{"formula": "Mn2Mo3Pt2Ni3", "sg": "P4/mmm", "case": "on the lattice of Mn2Fe3Pt2Ni3", "xc": "v2-sregTM", "computed band gap [eV]": 0.00}
{"formula": "trigonal CsPbIrH6", "sg": "P3m1", "xc": "DFT (r2SCAN)", "computed band gap [eV]": 2.36}
{"formula": "cubic Tl2CrI6", "sg": "Fm-3m", "xc": "hybrid DFT (HSE06)", "computed band gap [eV]": 0.00}
{"formula": "orthorhombic In3SbS2", "sg": "Pmn2_1", "xc": "hybrid DFT (HSE06)", "computed band gap [eV]": 0.00}
{"formula": "Sc3H2FBr3I3", "sg": "Cm", "xc": "HSE06+D3(BJ)", "computed band gap [eV]": 3.20}
{"formula": "Na3VB6O13", "sg": "P212121", "xc": "revTPSS", "computed band gap [eV]": 3.61}
{"formula": "hexagonal NbSeS", "sg": "P-6m2", "xc": "hybrid DFT (HSE06)", "computed band gap [eV]": 0.00}
{"formula": "hexagonal xenon", "sg": "P6_3/mmc", "xc": "HSE06+D3", "computed band gap [eV]": 7.38, "observed": "Xe (solid, Fm-3m): band gap 9.33 eV"}